First-principles data

Formula, Space group, Case, Method, Remark, Result, experiment
ordered Mg0.5Hg0.5GeAs2, "I-4, no. 82", -, PBEsol, -, formation energy -0.10 eV per atom, -
BaMg3TiN4, "Cm, no. 8", "point defect V_N, at (0.62, 0, 0.37), Wyckoff 2a", r²SCAN with HSE06 band edges, further charges may be stable, transition level above valence band (+3/+2) 0.62 eV; transition level below conduction band (+3/+2) 2.71 eV; transition level above valence band (+2/+1) 1.44 eV; transition level below conduction band (+2/+1) 1.89 eV; transition level above valence band (+1/0) 2.66 eV; transition level below conduction band (+1/0) 0.67 eV, -
chalcopyrite Ga0.5Al0.5N, -, "point defect Ga_Al, defect formation energy minimized over growth conditions", r²SCAN with HSE06 band edges, -, formation energy with Fermi level in mid gap 0.06 eV, -
alpha-MnMoO4-type CrVO4, C2/m, -, r²SCAN+U, -, Neel temperature 33 K; mean field temperature 44 K; Curie Weiss temperature 20 K; magnon bandwidth 11 meV; fastest magnon speed 1.8 km/s; slowest magnon speed 1.4 km/s, "CrVO4 (CrVO4 type, Cmcm): Néel temperature 50 K (approximate)"
Zr2Ni2Zn, "Immm, no. 71", -, r2SCAN, -, permittivity at 633 nm (ε1) -3.5; permittivity at 633 nm (ε2) 18, -
YScPd4Zn2, "R-3m, no. 166", -, r2SCAN, -, field gradient Vzz (Y) -5.94 ×10²¹ V/m²; field gradient's asymmetry (Y) 0.00; field gradient Vzz (Sc) -1.35 ×10²¹ V/m²; field gradient's asymmetry (Sc) 0.00; quadrupole coupling size (Sc) 7.17 MHz; highest NQR line (Sc) 1.54 MHz, -
Tl2SeBr4Cl2, "I4/mmm, no. 139", -, r²SCAN+rVV10, -, field gradient Vzz (Tl) -2.09 ×10²¹ V/m²; field gradient's asymmetry (Tl) 0.00; field gradient Vzz (Se) 6.83 ×10²¹ V/m²; field gradient's asymmetry (Se) 0.00; field gradient Vzz (Br) 43.1 ×10²¹ V/m²; field gradient's asymmetry (Br) 0.03, -
FePd4Cu, "Cmmm, no. 65", -, r2SCAN, -, permittivity at 633 nm (ε1) -14; permittivity at 633 nm (ε2) 23, -